With r2SCAN meta-GGA, we obtain for W6RuC7 (R3m, rhombohedral) (remark: the crystal is unstable) a −ΔE_rxn with solid Ni of 0.10 eV per Ni atom.